Computed values

At the r²SCAN level, Cs₂KYBr₆ [#225] (+2.4% biaxial strain in the (001) plane) shows an E_strain of 5.071 meV/atom and a mean biaxial stress (tension positive) of 0.828 GPa. According to GGA-PBEsol, LaSe₂ [#71] (+2.25% biaxial strain in the (010) plane, other dimensions held) has an E_strain of 9.005 meV/atom and a mean biaxial stress (tension positive) of 2.158 GPa. At the GGA-PBEsol level, Mg₃ZnSi₂O₈ [#8] (+3% uniaxial strain along [001]) shows an E_strain of 6.721 meV/atom and a σ_uniaxial (tensile > 0) of 8.006 GPa. According to SevenNet-0 (machine-learned potential), MnP-type PdGe (-3.6% biaxial strain in the (001) plane) has an E_strain of 10.43 meV/atom and a mean biaxial stress (tension positive) of -2.688 GPa. At the GGA-PBEsol level, In₄GaP₂Sb₃ [#160] (+2.4% biaxial strain in the (0001) plane) shows an E_strain of 10.70 meV/atom and a mean biaxial stress (tension positive) of 2.321 GPa. According to MACE-MPA-0 (machine-learned potential), SrIrGe3 [I4mm] (+1.5% uniaxial strain along [110]) has an E_strain of 1.103 meV/atom and a σ_uniaxial (tensile > 0) of 1.127 GPa. At the GGA-PBEsol level, TiSiO₄ [#216] (-1.5% biaxial strain in the (001) plane) shows an E_strain of 2.627 meV/atom and a mean biaxial stress (tension positive) of -1.293 GPa. According to SevenNet-l3i5 (machine-learned potential), Ga₄Al₃P₃Sb₄ [#160] (+4.5% shear strain between [0001] and [1-100]) has an E_strain of 4.001 meV/atom and a τ_shear of 1.107 GPa. According to PET-OMat-S (machine-learned potential), W₃Si₄ [#139] (+3.38% shear strain between [110] and [001]) has an E_strain of 9.365 meV/atom and a τ_shear of 6.382 GPa. At the MACE-MPA-0 (machine-learned potential) level, spinel MgV₂O₄ (+1% biaxial strain in the (001) plane) (remark: not the ground state) shows an E_strain of 1.364 meV/atom and a mean biaxial stress (tension positive) of 1.895 GPa.